Computed values

According to r2SCAN, Ba$_{4}$Co$_{3}$NiGa$_{8}$ [Cm, #8] has a cell volume (Z = 2) of 695.5 Å³.
At the LDA level, RhPb$_{2}$ [Fm-3m, #225] shows a cell volume of 281.3 Å³ and a number of atoms in the cell of 12.
At the r2SCAN level, caesium nitrate [Pmmn, #59] shows a cell volume (Z = 2) of 174.5 Å³.
At the r2SCAN level, Zr$_{2}$TeO$_{6}$ [P2$_{1}$/c, #14] shows a cell volume (36 atoms) of 457.2 Å³.
At the PET-MAD-S 1.6 (machine-learned potential) level, TiNbRh$_{6}$Ga$_{4}$ [Cmmm, #65] shows a cell volume (24 atoms) of 339.5 Å³.
At the r2SCAN level, NbPdZn$_{2}$ [P4/mmm, #123] shows a cell volume of 59.68 Å³, a number of formula units Z of 1 and a volume per atom of 14.92 Å³.
At the r2SCAN level, GaNb$_{3}$N$_{6}$ [Cm, #8] shows a cell volume (Z = 2) of 247.6 Å³.
At the r2SCAN level, Li7VN4 [P42/nmc] shows a cell volume of 217.9 Å³, a number of formula units Z of 2 and a volume per atom of 9.080 Å³.
At the PBE level, hexagonal iron monotelluride [P6$_{3}$/mmc, #194] (remark: doubtful) shows a cell volume (4 atoms) of 69.22 Å³.
According to PBE, barium zinc oxysulfide [Cmcm, #63] has a cell volume (Z = 4) of 319.0 Å³.
According to r2SCAN0, scandium orthoaluminate perovskite [Pnma, #62] has a cell volume (Z = 4) of 182.4 Å³.
At the SevenNet-l3i5+D3(BJ) (machine-learned potential) level, Y$_{2}$O$_{2}$BrI [P4mm, #99] shows a cell volume of 133.1 Å³ and a number of formula units Z of 1.
According to PBEsol, PbGeSn$_{2}$S$_{3}$Se [Pm, #6] has a cell volume of 194.2 Å³ and a number of atoms in the cell of 8.
At the r2SCAN level, La$_{2}$CdPdO$_{6}$ [P2$_{1}$/c, #14] shows a cell volume of 271.0 Å³ and a number of atoms in the cell of 20.
According to rVV10, ReMo$_{3}$S$_{4}$Te$_{4}$ [P3m1, #156] has a cell volume of 263.8 Å³, a number of atoms in the cell of 12 and a volume per atom of 21.98 Å³.
At the HSE06+D3 level, KNb$_{3}$O$_{6}$(SeO$_{3}$)$_{2}$ [R-3m, #166] shows a cell volume (hexagonal axes, 54 atoms) of 777.1 Å³.